With DFT (r2SCAN), we obtain for a (151) slab of intermetallic Sc2Pt4Al3 (space group No. 64) a γ_surf of 1.53 J/m^2.